{"compound": "Ba4Bi2O", "space_group": "I4mm", "method": "HSE06 with spin–orbit coupling", "intrinsic carrier concentration ni at T = 300 K [cm^-3]": 2.7e+14, "intrinsic carrier concentration ni at T = 600 K [cm^-3]": 1e+17, "intrinsic carrier concentration ni at T = 900 K [cm^-3]": 1.1e+18}
{"compound": "Mg2CuLaS4", "space_group": "Cmcm, No. 63", "method": "r2SCAN with spin–orbit coupling", "intrinsic carrier concentration ni at T = 900 K [cm^-3]": 1e+16}